Q: What does HSE06+D3 give for PtSnS4 (space group P2/m)?
A: The total magnetic moment is 0.00 μB/formula unit.

Q: What does GGA-PBE give for zinc-blende GaN (space group F-43m)?
A: The magnetic moment per formula unit is 0.00 μB.

Q: What does r²SCAN give for HgZn3Se2S2 (space group C2)?
A: The magnetic moment is 0.00 μB/formula unit.

Task: estimate the r2SCAN+U result for Cu3GeO4 (space group I-42m).
Answer: magnetic moment 1.00 μB/formula unit